DFT results

DFT-r2SCAN predicts that SrPd4Zn2Al (R-3m, no. 166) has a volume of the conventional unit cell (hexagonal axes) of 426.2 Å³ and a number of atoms in the cell of 24.

HSE03 predicts that CaNiAsN (P4/nmm, no. 129) has a unit cell volume (Z = 2) of 117.6 Å³.

DFT (LDA) predicts that PbHgSSe (P63mc, no. 186) has a volume of the unit cell (8 atoms) of 219.2 Å³.

DFT-r2SCAN predicts that Mg7In12Ga (R-3, no. 148) has a cell volume (hexagonal axes, Z = 3) of 1432 Å³.

PET-OMat-S (machine-learned potential) gives Y2O3 (R-3c) a unit cell volume (hexagonal axes) of 442.5 Å³ and a number of atoms in the cell of 30.

HSEsol predicts that Li2MgCl4 (I-42m, no. 121) has a unit cell volume of 330.4 Å³ and a number of atoms in the cell of 14.

DFT-r2SCAN predicts that CaLa2Zn (P4mm, no. 99) has a unit cell volume (4 atoms) of 128.5 Å³.

DFT-r2SCAN gives Ca2PdZn (P21/m, no. 11) a unit-cell volume of 199.0 Å³ and a number of atoms in the cell of 8.

GFN1-xTB (tight binding) gives Ge5Sn (I-4m2, no. 119) a unit cell volume of 306.1 Å³ and a number of atoms in the cell of 12.

r²SCAN+D3(BJ) gives chromium(IV) oxide (CrO2) (R3m, no. 160) a conventional cell volume (hexagonal axes) of 85.45 Å³, a number of atoms in the cell of 9 and a volume per atom of 9.495 Å³.

DFT-r2SCAN gives Eu2AuGe3 (Fmmm) a conventional cell volume (Z = 8) of 1130 Å³.

DFT-r2SCAN gives InGaO3 (R-3) a cell volume V (hexagonal axes, Z = 6) of 336.0 Å³ and a volume per atom of 11.20 Å³.